compound	space group	theory	remark	result
D022 NbAl3	I4/mmm	r2SCAN+SOC	The undoped crystal's own electrons and holes change the coefficient by 10 μV/K or more up to 10²¹ per cm³ at 300 K, up to 10²¹ at 600 K and up to 10²¹ at 900 K, and the second set's often at heavier doping and lower temperature too. Those values hang on the overlap, and on giving electrons and holes the same relaxation time. HSE06 gives these bands no gap	intrinsic S_aa(300 K) 11 uV/K; intrinsic S_aa(600 K) 29 uV/K; intrinsic S_aa(900 K) 36 uV/K; intrinsic Seebeck coefficient along the c axis at 300 K -15 uV/K; intrinsic Seebeck coefficient along the c axis at 600 K -8 uV/K; intrinsic Seebeck coefficient along the c axis at 900 K -5 uV/K
AlSb3Sr3	Cmce, orthorhombic	r2SCAN+SOC	The undoped crystal's own electrons and holes change the coefficient by 10 μV/K or more up to 10¹⁹ per cm³ at 900 K, and the second set's often at heavier doping and lower temperature too. Those values hang on the gap, and on giving electrons and holes the same relaxation time. r2SCAN usually makes a gap too narrow. HSE06 gives these bands a gap of 0.83 eV	intrinsic Seebeck coefficient along the c axis at 600 K -38 uV/K; intrinsic Seebeck coefficient along the c axis at 900 K -74 uV/K
Ba6BiP3	P21/m, monoclinic	r2SCAN+SOC	The undoped crystal's own electrons and holes change the coefficient by 10 μV/K or more up to 10¹⁸ per cm³ at 600 K and up to 10¹⁹ at 900 K, and the second set's often at heavier doping and lower temperature too. Those values hang on the gap, and on giving electrons and holes the same relaxation time. r2SCAN usually makes a gap too narrow. HSE06 gives these bands a gap of 0.78 eV	intrinsic Seebeck coefficient along the least conductive principal axis at 300 K -500 uV/K; intrinsic Seebeck coefficient along the least conductive principal axis at 600 K -319 uV/K; intrinsic Seebeck coefficient along the least conductive principal axis at 900 K -290 uV/K
alpha-I2Zr	P21/m, monoclinic	r2SCAN+SOC	The undoped crystal's own electrons and holes change the coefficient by 10 μV/K or more up to 10¹⁸ per cm³ at 300 K, up to 10²⁰ at 600 K and up to 10²⁰ at 900 K, and the second set's often at heavier doping and lower temperature too. Those values, of which some even have their sign reversed, hang on the gap, and on giving electrons and holes the same relaxation time. r2SCAN usually makes a gap too narrow	Seebeck coefficient along the maximum-conductivity direction at zero doping and T = 300 K -355 uV/K; Seebeck coefficient along the maximum-conductivity direction at zero doping and T = 600 K -258 uV/K; Seebeck coefficient along the maximum-conductivity direction at zero doping and T = 900 K -193 uV/K; undoped Seebeck coefficient along the second-best conducting direction at 300 K 243 uV/K; undoped Seebeck coefficient along the second-best conducting direction at 600 K 173 uV/K; undoped Seebeck coefficient along the second-best conducting direction at 900 K 135 uV/K